1. Ba2PI (R-3m): DFT (PBE) net magnetisation per formula unit 0.00 Bohr magnetons